formula & symmetry & system & method & result \\
\hline
rhombohedral LaIr & R$\bar{3}$m & - & r²SCAN & lowest zone-centre optic mode frequency (negative when imaginary) 55.70 cm-1 \\
tetragonal SnSi$_{6}$C & P$\bar{4}$2m & - & GFN1-xTB (tight binding) & lowest zone-centre optic mode frequency (negative when imaginary) 21.42 cm-1 \\
trigonal lanthanum lutetium oxide & P3m1 & under 6 GPa & PBEsol & lowest zone-centre optic mode frequency (negative when imaginary) 107.0 cm-1; Tr(κ$_{L}$)/3 at 300 K 7.199 W/mK; κ$_{ph}$(300 K) perpendicular to the c axis 6.867 W/mK; phonon thermal conductivity along the c-axis at 300 K 7.864 W/mK; directionally averaged lattice thermal conductivity at 300 K without isotope scattering 7.200 W/mK \\
triclinic LuMoO$_{4}$Cl & P$\bar{1}$ & - & HSE06 & lowest zone-centre optic mode frequency (negative when imaginary) 65.03 cm-1 \\